DFT results

Sc8C3OS3 (R-3m); r²SCAN; nearest-neighbour bond length d(Sc–C) 2.30 angstrom; nearest-neighbour bond length d(Sc–O) 2.35 angstrom; nearest-neighbour bond length d(Sc–S) 2.59 angstrom
spinel MnGa₂O₄; r²SCAN+U; bulk modulus K 185 GPa
monoclinic Al3 Mg1 Sc6 (P2₁/m); r²SCAN; highest spin moment in any atom-centred sphere 0.30 Bohr magnetons
MgRh4Al3 (Cmmm), +1.5% biaxial strain in the (001) plane, other dimensions held; GGA-PBEsol; average DOS within approximately ±0.2 eV of the Fermi level 0.186 states/eV per atom; elastic strain energy 7.639 meV/atom; mean in-plane normal stress in the tension-positive convention 6.134 GPa
AgPdAs2O7 (C2); r²SCAN; m*h,b 2.2 m_0; effective mass of holes at 19° to the ab-plane normal 5.8 m_0; effective mass of holes at 19° to the a-axis 12 m_0
monoclinic Al3 La2 Rh2 (C2/m); r²SCAN (remark: metallic, and in good metals electrons carry most of the heat); K/G 2.51; vl 4.65 km s⁻¹; transverse wave speed cT 2.37 km s⁻¹; Debye velocity 2.66 km s⁻¹; Debye temp. 287 K; minimum lattice thermal conductivity κ_min 0.69 W m⁻¹ K⁻¹
triclinic Br1 Cl1 I2 Zr2 (P1); vdW-DF3-opt1; formation energy from the elements -1.49 eV per atom
monoclinic As4 Ca1 Cu6 K2 O18 (C2); r²SCAN shifted to the HSE06 gap; threshold energy for direct absorption of 1 per micrometer 3.68 eV; calculated offset of the absorption onset above the band gap 0.17 eV; threshold energy for direct absorption of 10 per micrometer 3.82 eV; direct-transition absorption coefficient α(589 nm) 0.00 per μm; ideal solar cell efficiency for a 0.5 μm thick absorber with direct absorption only 0.7 %
La5CoRe3O16 (P-1); r²SCAN; avg. spin mag. moment per Co (own + induced) 2.84 Bohr magnetons
Mg2Ni2Cu (P4/mbm); r²SCAN; width of the hyperbolic frequency range 0.05 eV; mean interband ε″ (800–2500 nm) 30
hexagonal Cu1 In5 Y3 (P-62m); r²SCAN; density of states at the Fermi level 0.40 per eV per atom
monoclinic ordered Hg₀.₅Cd₀.₅Se (Cm); HSE06+SOC; thermoelectric power of the undoped crystal at 300 K with density-of-states scattering -877 μV/K; thermoelectric power of the undoped crystal at 600 K with density-of-states scattering -420 μV/K; thermoelectric power of the undoped crystal at 900 K with density-of-states scattering -269 μV/K